Computed values

SbO2F [Cc, no. 9], V_{Sb} center by r²SCAN with HSE06 band edges (remark: further charges may be stable) -> unpaired electrons (charge 0) 1, unpaired electrons (charge -1) 0.00, unpaired electrons (charge -3) 0.00
BaSi(PO4)2 [C2/m, no. 12], Nb_{Si} center by r²SCAN with HSE06 band edges -> unpaired electrons (charge +1) 0.00, unpaired electrons (charge 0) 1, unpaired electrons (charge -1) 2, unpaired electrons (charge -2) 1